Formula; Space group; Method; Result
BaZnPuO5; C2/c; r2SCAN; valence-band separation Ev1 − Ev2 within the VBM spin channel 0.02 eV
AgCr2CuO4; #187; r2SCAN+U; valence-band separation Ev1 − Ev2 within the VBM spin channel 0.00 eV
Cs3Rb2VF9; P-1; r2SCAN+U; "valence-band separation Ev1 − Ev2 within the VBM spin channel 0.67 eV; energy spacing ΔE between the α- and β-spin valence-band tops 0.69 eV"
CuF2O2Sr2; #139; r2SCAN; valence-band separation Ev1 − Ev2 within the VBM spin channel 1.04 eV
Ce3HoNa4S8; #166; r2SCAN; "valence-band separation Ev1 − Ev2 within the VBM spin channel 0.00 eV; energy spacing ΔE between the α- and β-spin valence-band tops 2.05 eV"
CdCl2-type NiCl2; R-3m; r2SCAN+U+rVV10; valence-band separation Ev1 − Ev2 within the VBM spin channel 0.00 eV
K2O6PuSi2; #166; r2SCAN; valence-band separation Ev1 − Ev2 within the VBM spin channel 0.36 eV
CrPaS6Sr2; #14; r2SCAN; valence-band separation Ev1 − Ev2 within the VBM spin channel 0.02 eV